First-principles data

formula  symmetry  method  remark  result
SrLuCuFeO5  P4mm  r2SCAN+U  -  cell volume V 110.2 Å³; number of atoms in the cell 9
L21 VMn2Al  -  DFT-PBEsol  doubtful  cell volume V (16 atoms) 189.3 Å³; volume per atom 11.83 Å³
Fe3Pb  P63/mmc  DFT-PBEsol  -  cell volume V (Z = 2) 114.1 Å³
MgHfMoO6  P42nm  DFT-r2SCAN  -  cell volume V 206.5 Å³; number of formula units Z 2; volume per atom 11.47 Å³
ordered Ba0.25Sr0.75Al2  P3m1  DFT-PBEsol  -  cell volume V 282.2 Å³; number of atoms in the cell 12
ScCuPb  P63mc  PET-OMat-S (machine-learned potential)  -  cell volume V 122.0 Å³; number of formula units Z 2
Pd2NiAl3  P4/mmm  PET-OMat-S (machine-learned potential)  -  cell volume V (Z = 1) 82.34 Å³
Co5Ir7  Cmmm  DFT-PBEsol  -  cell volume V 301.4 Å³; number of atoms in the cell 24; volume per atom 12.56 Å³